Computed values

| Crystal | Space group | Case | Theory | Remark | Work function [eV] |
|---|---|---|---|---|---|
| hafnium titanium nitride (Hf$_2$Ti$_2$N$_3$) | C2/m | (001) facet, outermost layer Ti, subsurface N | r2SCAN meta-GGA | - | 3.48 |
| scandium titanium nitride (Sc$_3$Ti$_5$N$_8$) | R-3m | (0001) facet, outermost layer a half-occupied layer of Ti, subsurface 4 N | r2SCAN meta-GGA | - | 3.69 |
| BaPt intermetallic | P6$_3$/mmc | (10-12) facet | r2SCAN+rVV10 | - | 2.51 |
| gadolinium palladium silicide (GdPd$_2$Si) | Pnma | (100) facet, outermost layer Gd, subsurface Si | r2SCAN meta-GGA | - | 2.85 |
| MnNi$_4$Ga$_3$ intermetallic | R-3m | (10-11) facet, outermost layer Ni, subsurface Ga, Ni, Ga, Ni and Ga | r2SCAN meta-GGA | - | 4.53 |
| SrPtIn$_6$ intermetallic | P4/mmm | (001) facet, outermost layer a half-occupied layer of Sr, subsurface In | r2SCAN meta-GGA | - | 3.32 |
| Ta$_{12}$Cr intermetallic | R-3m | (10-11) facet, 4.6 Å thin film | HSE12 | - | 4.05 |
| TaW intermetallic | P4/nmm | (110) facet | r2SCAN meta-GGA | - | 4.79 |
| titanium zinc nitride (Ti$_4$ZnN$_2$) | Cmcm | (023) facet | r2SCAN meta-GGA | - | 3.63 |
| HfNb$_2$Re intermetallic | Immm | (010) facet | r2SCAN meta-GGA | - | 4.55 |
| Ca$_3$Ga$_3$Al$_2$ intermetallic | Cmcm | (100) facet, outermost layer Ca$_3$Ga$_3$Al$_2$, subsurface Ca$_3$Ga$_3$Al$_2$ | r2SCAN meta-GGA | - | 3.45 |
| FeCo$_5$ intermetallic | P4/mmm | (110) facet, 10.4 Å thin film | HSE12 | doubtful: the run may have ended in a false, metastable or unconverged electronic or spin state | 3.84 |
| (101)-oriented Hf$_4$SiP surface | P4/mcc | 4.0 Å thin film | MVS | - | 3.46 |
| CaGa$_3$Al intermetallic | I4mm | (100) facet, 6.5 Å thin film | r2SCAN meta-GGA | - | 4.08 |
| Ni8Pt | Immm | (010) surface | r2SCAN meta-GGA | - | 4.33 |
| (0001)-oriented Hf$_2$TlC MAX phase surface | - | outermost layer Tl, subsurface Hf | r2SCAN meta-GGA | - | 4.33 |
| Ta6AlSn | Pm-3 | (210) surface | GGA-PBEsol | - | 4.39 |
| Co$_{13}$Ir$_2$ intermetallic | P-1 | (11-2) facet, outermost layer Co$_{13}$Ir$_2$, subsurface Co$_{13}$Ir$_2$ | r2SCAN meta-GGA | - | 5.11 |
| GaBNP | - | Zn atom occupying a Ga lattice site in a sheet, 1 of 8 replaced | r2SCAN+D3(BJ) | doubtful | 5.63 |
| CaSc3Rh4 | R-3m | (01-12) surface, ending in CaSc over 2 Rh | r2SCAN meta-GGA | - | 2.62 |
| hafnium zirconium nitride (HfZr$_3$N$_4$) | Pm-3m | (210) facet, outermost layer Zr$_2$N$_2$, subsurface HfZrN$_2$ | r2SCAN meta-GGA | - | 2.44 |
| Sc3BiTe2 | - | (001) film, about 12 Å thick (on the ordered crystal's own axes), with S for the outermost Te | r2SCAN meta-GGA | - | 2.89 |
| CaAuIn2 | Cmcm | (001) surface, 11.3 Å film | GGA-PBEsol | - | 4.08 |
| Hf5Te4 | I4/m | (101) surface, 14.1 Å film | r2SCAN+D3(BJ) | - | 3.67 |